Simulation summary

We ran BEEF-vdW, with its ensemble's spread on B2 YRh and found that its energy of formation is -0.9 eV/atom. Experimentally, it has a formation enthalpy of -152 kJ/mol (298 K, high temperature calorimetry).